compound  space group  method  result
NdPaN2Se  P2/m  r²SCAN  unit-cell volume (10 atoms) 190.2 Å³
Sr2InTaO6  Fm-3m  PET-OMat-S (machine-learned potential)  unit cell volume (40 atoms) 563.0 Å³
Ra3Se2O9  P63/mmc  r²SCAN  unit-cell volume 423.6 Å³; number of atoms in the cell 28
LiHgBr3  C2/m  CHGNet 0.3.0+D3(BJ) (machine-learned potential)  unit cell volume 569.4 Å³; number of atoms in the cell 20; volume per atom 28.47 Å³
Eu4As2O  I4/mmm  r²SCAN  unit cell volume 355.0 Å³; number of formula units Z 2
MoRuCoAl  Pmmm  LDA  cell volume (4 atoms) 51.74 Å³
Sb6Te5Se  P3m1  PBE+D3(BJ)  cell volume V 364.2 Å³; number of formula units Z 1
NaLi3Cl4  I-42m  HSEsol  unit cell volume (16 atoms) 351.4 Å³
LiCaTlSn  F-43m  PBEsol  unit cell volume 391.4 Å³; number of atoms in the cell 16
rhombohedral MoS2  -  r2SCAN+rVV10  volume of the conventional unit cell (hexagonal axes) 162.3 Å³; number of formula units Z 3; volume per atom 18.03 Å³
Ti3WPt2  P4/mmm  PBEsol  cell volume (6 atoms) 92.26 Å³
BaZnAlSi2  I-4m2  r2SCAN+SOC  conventional cell volume (10 atoms) 209.3 Å³
LaY3HfZr3O14  R-3m  SevenNet-0 (machine-learned potential)  volume of the conventional unit cell (hexagonal axes) 908.2 Å³; number of atoms in the cell 66
Na2Zn3  Immm  r²SCAN  unit cell volume 214.1 Å³; number of atoms in the cell 10
La4IrPtAg2  P2/m  r²SCAN  volume of the conventional unit cell 233.2 Å³; number of formula units Z 1
LaYZn2Ga2  P-3m1  r²SCAN  unit cell volume 130.0 Å³; number of formula units Z 1; volume per atom 21.66 Å³
ZrSn2Se6  C2/m  rev-vdW-DF2  cell volume 472.4 Å³; number of formula units Z 2; volume per atom 26.24 Å³
Cd5STeSe3  Pm  PET-OMat-S (machine-learned potential)  unit cell volume 606.5 Å³; number of formula units Z 2
Pt3InAs  P-6m2  r2SCAN+rVV10  unit cell volume 88.85 Å³; number of formula units Z 1
Co5PtAl6  Cmmm  EAM (force field)  conventional cell volume (24 atoms) 317.8 Å³; volume per atom 13.24 Å³
CaAuBi  F-43m  PBEsol  unit cell volume (Z = 4) 320.8 Å³
LiVO3  C2  r2SCAN+U  unit-cell volume (40 atoms) 537.6 Å³
Ni5Be4Te  P4/nmm  r²SCAN  unit-cell volume (20 atoms) 227.6 Å³
Sn2CdPb2SeTe4  Amm2  PET-OMAD-S (machine-learned potential)  cell volume V (Z = 4) 1212 Å³